formula  symmetry  theory  isotropic shear modulus [GPa]  isotropic Young's modulus [GPa]  isotropic Poisson's ratio  elastic constant C11 [GPa]  elastic constant C12 [GPa]  elastic constant C13 [GPa]  lab value
antifluorite Na2S  Fm-3m, No. 225  optB88-vdW  18.8  46.6  0.241  55.8  17.1  17.1  C11 = 81.4 GPa (antifluorite), C12 = 33.4 GPa (antifluorite)